NiRh in #141 by PBEsol => unit-cell volume (8 atoms) 95.94 Å³
Ag₂NaSbS₄ in #23 by r²SCAN+rVV10 => unit-cell volume 372.3 Å³, number of formula units Z 2, volume per atom 23.27 Å³
Ca2WTiO6 in C2/m by LDA => unit cell volume (Z = 2) 224.2 Å³
B3 ZnO by revPBE => conventional cell volume 101.7 Å³, number of formula units Z 4, volume per atom 12.72 Å³
Ag3F8 in P-1 by r2SCAN => volume of the conventional unit cell (11 atoms) 154.8 Å³
MgBaPH in #129 by PBEsol => unit-cell volume 170.2 Å³, number of formula units Z 2
Zn₁₁FeHf in #12 by r2SCAN => conventional cell volume (Z = 2) 373.1 Å³, volume per atom 14.35 Å³
TaGeSb in #129 by r2SCAN => cell volume V 114.4 Å³, number of formula units Z 2
Rb3KZnP2 in R3m by PET-MAD-S 1.6 (machine-learned potential) => unit cell volume (hexagonal axes, 21 atoms) 781.8 Å³
ErRhGe in Pnma by r2SCAN => unit cell volume (12 atoms) 218.5 Å³
ZnBa₂ in #140 by SevenNet-l3i5 (machine-learned potential) => cell volume 519.1 Å³, number of atoms in the cell 12
NiSe in P42/mnm by r2SCAN => volume of the unit cell (Z = 4) 150.0 Å³
MoWSi₄ in #12 by LDA => cell volume 158.4 Å³, number of formula units Z 2, volume per atom 13.20 Å³
PdCo in #62 by PBEsol => volume of the conventional unit cell (8 atoms) 101.6 Å³
Mg12Ga14Sn2Se21S14 in P-3 by HSE06+D3 => cell volume (63 atoms) 1363 Å³, volume per atom 21.64 Å³
rhombohedral BiBaO₃ in #148 by LDA => unit cell volume (hexagonal axes, Z = 6) 482.8 Å³
Li₂Ca in #139 by AM05 => volume of the conventional unit cell 165.8 Å³, number of atoms in the cell 6
Ga₂InBiO₆ in #146 by PBEsol => cell volume V (hexagonal axes, 30 atoms) 345.8 Å³, volume per atom 11.53 Å³
Rh₃Cr₂ in #63 by r²SCAN+rVV10 => cell volume V 267.6 Å³, number of atoms in the cell 20
Cd5PbS5Te in P3m1 by PBEsol => unit cell volume (12 atoms) 332.5 Å³
AlGa₄BN₆ in #156 by PBEsol => cell volume V (Z = 1) 123.8 Å³
PbCo₄Mn₃ in #139 by HSE06 (remark: doubtful) => volume of the conventional unit cell 238.9 Å³, number of formula units Z 2
PtNiGeSi in P4mm by MACE-MPA-0 (machine-learned potential) => cell volume V 56.22 Å³, number of atoms in the cell 4, volume per atom 14.06 Å³
BaKCl₃ in #156 by HSE06 => cell volume (Z = 1) 159.4 Å³, volume per atom 31.88 Å³